According to DFT (r2SCAN), CaMn2Ge2 (calcium manganese germanide) (#69) (remark: another spin order may be lower) has a net magnetic moment of 7.64 μB/formula unit.
At the DFT (PBE) level, RhCo intermetallic (#6) (remark: another spin order may be lower) shows a magnetic moment of 2.11 μB per formula unit.
According to DFT (r2SCAN), TiFeCuGa (F-43m) has a total magnetic moment of 0.00 μB/formula unit.
At the PBE+U level, Ba4CrO6 (R-3c) (remark: another spin order may be lower) shows a net moment of 2.00 μB/formula unit.
At the DFT (r2SCAN) level, La8FeNi2 intermetallic (#12) shows a total magnetic moment of 0.00 μB per formula unit.
According to DFT (r2SCAN), MnSi2 (I4/mmm) (remark: other calculations of this phase find no net moment) has a total moment μ_tot of 0.97 μB per formula unit.
According to r2SCAN+rVV10, MnCoPt2Ni2 intermetallic (#10) (remark: another spin order may be lower) has a net moment per formula unit of 8.05 μB.
According to hybrid DFT (HSE06), AuCuFe2O4 (P-6m2) (remark: another spin order may be lower) has a total moment μ_tot of 9.98 μB per formula unit.
According to r2SCAN+rVV10, RuNF2 (#15) (remark: the magnetic order is undecided) has a magnetic moment per formula unit of 0.2 μB.
According to PBE+U, Cs4Cu3NiF12 (cesium copper nickel fluoride) (#229) (remark: another spin order may be lower) has a total magnetic moment per formula unit of 1.0 μB.
According to DFT (r2SCAN), ScTi4C5 (scandium titanium carbide) (#87) has a net moment per formula unit of 0.00 μB.
At the DFT (r2SCAN) level, Y4RuS3 (yttrium ruthenium sulfide) (#221) shows a magnetic moment per formula unit of 0.00 μB.
At the DFT (r2SCAN) level, CoVAs2 (cobalt vanadium arsenide) (#31) (remark: another spin order may be lower) shows a magnetic moment per formula unit of 2.07 μB.
According to DFT (r2SCAN), Nb2SeS (#187) has a magnetic moment of 0.00 μB/formula unit.
According to LAK, Mn4Ir3RhSi4 (Pm) (remark: another spin order may be lower) has a total spin moment of 15.44 μB/formula unit.
According to rev-vdW-DF2, CdCl2-type nickel diiodide (#166) (remark: not the ground state) has a magnetic moment of 1.98 μB/formula unit.